Calculated properties

DFT-r2SCAN predicts that V12MoW (P-1) has a unit cell volume of 191.0 Å³, a number of formula units Z of 1 and a volume per atom of 13.65 Å³.

AM05 gives MnGa2Al6 (P-62m) a unit cell volume (Z = 1) of 138.2 Å³ and a volume per atom of 15.35 Å³.

DFT (LDA) predicts that Mg2ZnPAs (P3m1) has a unit cell volume (Z = 1) of 92.88 Å³.

DFT-r2SCAN predicts that B7AlN4P4 (P3m1) has a unit cell volume of 151.0 Å³ and a number of formula units Z of 1.

EAM (force field) gives Zr4PtCu (P4/mmm) a unit cell volume (6 atoms) of 118.2 Å³.

PET-MAD-S 1.6 (machine-learned potential) gives Au6Ag2Ge (Cmmm) a unit cell volume of 325.2 Å³ and a number of atoms in the cell of 18.

DFT-r2SCAN predicts that CTGS (Ca3Ga3TaSi2O14) has a unit cell volume of 283.1 Å³ and a number of formula units Z of 1.

HSE06+D3 gives ZrSnSe3 (R-3) a unit cell volume (hexagonal axes, Z = 6) of 793.2 Å³.

DFT-PBE predicts that Hf2CN (P4/mmm) has a unit cell volume (Z = 1) of 48.59 Å³.

DFT-r2SCAN gives CoTe (P6_3/mmc) a unit cell volume of 68.95 Å³, a number of atoms in the cell of 4 and a volume per atom of 17.24 Å³.

vdW-DF-C09 predicts that MgHgZn2S4 (Cm) has a unit cell volume (16 atoms) of 351.7 Å³.

AM05 predicts that Zn5S3Se2 (I-4m2) has a unit cell volume of 412.3 Å³ and a number of atoms in the cell of 20.

MACE-MPA-0 (machine-learned potential) predicts that AuAg4Sn (Pm) has a unit cell volume (Z = 1) of 115.0 Å³.

MEAM (force field) predicts that Ni3Fe (Pmmn) has a unit cell volume of 90.14 Å³ and a number of formula units Z of 2.

PET-OMat-S (machine-learned potential) gives InCuPbS3 (Cmcm) a unit cell volume (Z = 4) of 512.5 Å³.

PET-OMAD-S (machine-learned potential) predicts that CdAg3 (C2/m) has a unit cell volume of 138.7 Å³ and a number of formula units Z of 2.

DFT-r2SCAN gives PaAuZn (P63/mmc) a unit cell volume of 120.9 Å³, a number of atoms in the cell of 6 and a volume per atom of 20.15 Å³.

DFT-r2SCAN predicts that AuSnAs (P3m1) has a unit cell volume of 65.27 Å³ and a number of formula units Z of 1.

r2SCAN+rVV10 predicts that Rb2Au3Bi (R3m) has a unit cell volume (hexagonal axes) of 575.8 Å³ and a number of formula units Z of 3.

DFT-r2SCAN predicts that Na2ZnSiO4 (Pc) has a unit cell volume of 199.4 Å³ and a number of formula units Z of 2.

DFT-PBE gives Na2Au3Tl (R-3m) a unit cell volume (hexagonal axes, 18 atoms) of 411.3 Å³.

r2SCAN+rVV10 predicts that SnMo2Se5 (P2_1) has a unit cell volume of 1453 Å³ and a number of formula units Z of 8.

DFT-r2SCAN gives Ba2Ag6Ga3 (P-62m) a unit cell volume (Z = 1) of 260.7 Å³.

DFT (LDA) gives PdSi (P4/nmm) a unit cell volume of 55.08 Å³ and a number of formula units Z of 2.